First-principles data

VWCl6 (P-31m, no. 162) | r²SCAN+U+rVV10 | conventional cell volume (8 atoms) 197.0 Å³
WRuCu2 (I4/mmm, no. 139) | PBEsol | volume of the unit cell (8 atoms) 104.0 Å³ | volume per atom 13.00 Å³